Task: estimate the r2SCAN meta-GGA result for Ru2WO6 in I41/amd.
Answer: net magnetic moment 0.0 μB per atom

Q: What does HSE06 hybrid DFT give for Ba2SrWO6 in C2/m, monoclinic?
A: The net magnetic moment is 0.0 μB per atom.

Task: estimate the r2SCAN meta-GGA result for ScMnCoB2 in I-4m2, tetragonal.
Answer: net magnetic moment 0.0 μB per atom

Task: estimate the r2SCAN meta-GGA result for Mn8Si in Fmm2, orthorhombic.
Answer: net magnetic moment 0.6 μB per atom

Task: estimate the r2SCAN meta-GGA result for Ca3Sc4O8 in P4332.
Answer: net magnetic moment 0.0 μB per atom

Q: What does r2SCAN meta-GGA give for Fe2IrGe in F-43m, cubic?
A: The net magnetic moment is 1.4 μB per atom.

Task: estimate the r2SCAN meta-GGA result for CaLa12Ni6 in Im-3, cubic.
Answer: net magnetic moment 0.1 μB per atom

Q: What does r2SCAN+rVV10 give for HfSeI in P42/mmc?
A: The net magnetic moment is 0.0 μB per atom.

Task: estimate the r2SCAN meta-GGA result for CsVN2 in Fd-3m, cubic.
Answer: net magnetic moment 0.0 μB per atom

Q: What does r2SCAN meta-GGA give for Sc7N in P-3m1 (remark: the magnetic order is undecided)?
A: The net magnetic moment is 0.4 μB per atom.

Task: estimate the HSE06 hybrid DFT result for ordered Sn0.75Ge0.25O2 in P3_221, trigonal.
Answer: net magnetic moment 0.0 μB per atom

Task: estimate the r2SCAN meta-GGA result for Mn2Pt6B in Fm-3m, cubic (remark: the magnetic order is undecided).
Answer: net magnetic moment 1.1 μB per atom

Task: estimate the r2SCAN meta-GGA result for coesite (silica).
Answer: net magnetic moment 0.0 μB per atom

Task: estimate the r2SCAN+rVV10 result for Mn2GaC MAX phase.
Answer: net magnetic moment 0.0 μB per atom

Task: estimate the MS-B86bl result for Cu2SiO4 in I-42d, tetragonal ((001) plane strained biaxially by +1.6%) (remark: doubtful: the run may have ended in a false, metastable or unconverged electronic or spin state).
Answer: net magnetic moment 0.0 μB per atom

Task: estimate the r2SCAN+rVV10 result for Rb2NaPuBr6 in P2_1/c, monoclinic.
Answer: net magnetic moment 0.5 μB per atom

Task: estimate the r2SCAN meta-GGA result for WC-type zirconium monotelluride.
Answer: net magnetic moment 0.0 μB per atom

Q: What does r2SCAN meta-GGA give for Sc2FeGeSi in C2/m, monoclinic?
A: The net magnetic moment is 0.0 μB per atom.

Task: estimate the rSCAN result for VAu3 in P6_3/mmc, hexagonal.
Answer: net magnetic moment 0.0 μB per atom

Task: estimate the r2SCAN meta-GGA result for MgMnMo2O8 in P2 (+1% biaxial strain in the (010) plane).
Answer: net magnetic moment 0.4 μB per atom

Task: estimate the r2SCAN meta-GGA result for AgOF in P2_1/c, monoclinic.
Answer: net magnetic moment 0.0 μB per atom

Q: What does r2SCAN meta-GGA give for Sr2MgPuS5 in Cmc21?
A: The net magnetic moment is 0.4 μB per atom.

Q: What does r2SCAN meta-GGA give for Ca6Co(CN2)2N3 in P2_12_12, orthorhombic?
A: The net magnetic moment is 0.0 μB per atom.

Task: estimate the r2SCAN meta-GGA result for rhombohedral LAO.
Answer: net magnetic moment 0.0 μB per atom